C4 O2 Ti5 (space group R-3m, No. 166), (0001) surface plane
functional: RPBE
remark: on (0001), next to O
energy of H2's fragments side by side in RPBE: 0.16 eV